Calculated properties

With r²SCAN+rVV10 and r²SCAN, we obtain for dipotassium trisulfide (Cmc21, #36) (remark: signs depend on the cell's orientation) a piezoelectric strain constant d15 of 2.9 pC/N, a piezoelectric strain constant d24 of -3.8 pC/N, a piezoelectric strain constant d31 of 6.9 pC/N, a piezoelectric strain constant d32 of -4.3 pC/N and a piezoelectric strain constant d33 of 0.0 pC/N.